Simulation summary

With r2SCAN meta-GGA, we obtain for LaPt4Zn6 (P-6m2) a ratio of absorption cross-section to particle volume for a small sphere suspended in water at wavelengths of 400 to 700 nm of 20 μm²/μm³ and a ratio of absorption cross-section to particle volume for a small sphere suspended in water at wavelengths of 700 to 1350 nm of 3.3 μm²/μm³.
Calculations on Ag4Zn8Ge (Pmm2) with r2SCAN meta-GGA yield a ratio of absorption cross-section to particle volume for a small sphere suspended in water at wavelengths of 400 to 700 nm of 13 μm²/μm³ and a ratio of absorption cross-section to particle volume for a small sphere suspended in water at wavelengths of 700 to 1350 nm of 2.5 μm²/μm³.
With r2SCAN+rVV10, we obtain for Au3ZrTe4 (P-43m) a ratio of absorption cross-section to particle volume for a small sphere suspended in water at wavelengths of 400 to 700 nm of 9.7 μm²/μm³ and a ratio of absorption cross-section to particle volume for a small sphere suspended in water at wavelengths of 700 to 1350 nm of 5.9 μm²/μm³.
Calculations on TaAs (P-6m2) with r2SCAN meta-GGA yield a ratio of absorption cross-section to particle volume for a small sphere suspended in water at wavelengths of 400 to 700 nm of 11 μm²/μm³ and a ratio of absorption cross-section to particle volume for a small sphere suspended in water at wavelengths of 700 to 1350 nm of 2.9 μm²/μm³.
Calculations on Sc5NiAl4 (P4/mmm) with r2SCAN meta-GGA yield a ratio of absorption cross-section to particle volume for a small sphere suspended in water at wavelengths of 400 to 700 nm of 14 μm²/μm³ and a ratio of absorption cross-section to particle volume for a small sphere suspended in water at wavelengths of 700 to 1350 nm of 4.2 μm²/μm³.
Calculations on MgAg6Zn (P4/mmm) with r2SCAN meta-GGA yield a ratio of absorption cross-section to particle volume for a small sphere suspended in water at wavelengths of 400 to 700 nm of 32 μm²/μm³ and a ratio of absorption cross-section to particle volume for a small sphere suspended in water at wavelengths of 700 to 1350 nm of 0.60 μm²/μm³.
With r2SCAN meta-GGA, we obtain for Ca2Cu7Ga3 (P2/m) a ratio of absorption cross-section to particle volume for a small sphere suspended in water at wavelengths of 400 to 700 nm of 30 μm²/μm³ and a ratio of absorption cross-section to particle volume for a small sphere suspended in water at wavelengths of 700 to 1350 nm of 2.6 μm²/μm³.
Calculations on Ag3AuTe2 (Ibam) with r2SCAN+rVV10 yield a ratio of absorption cross-section to particle volume for a small sphere suspended in water at wavelengths of 400 to 700 nm of 10 μm²/μm³ and a ratio of absorption cross-section to particle volume for a small sphere suspended in water at wavelengths of 700 to 1350 nm of 2.7 μm²/μm³.